Formula  Symmetry  System  Functional  Remark  Seebeck coefficient at 600 K and a carrier concentration of 1e+18 cm⁻³ [uV/K]  Seebeck coefficient at 600 K and a carrier concentration of 1e+19 cm⁻³ [uV/K]  Seebeck coefficient at 600 K and a carrier concentration of 1e+20 cm⁻³ [uV/K]  Seebeck coefficient at 600 K and a carrier concentration of 1e+21 cm⁻³ [uV/K]
Ca1 N2 Zr1  R3̄m  hole carriers  HSE06 with spin–orbit coupling  -  565  368  185  73
BiPdSbO6  P-31c  electrons  HSE06 with spin–orbit coupling  -  -746  -547  -349  -147
Ag2 B2 S1 Se3  C2  hole carriers  HSE06 with spin–orbit coupling  -  695  498  312  152
Ba2 La1 O6 Sb1  C2/m  hole carriers  r²SCAN with spin–orbit coupling  The holes are so heavy that they may hop rather than move in bands, which the calculation assumes  846  648  449  250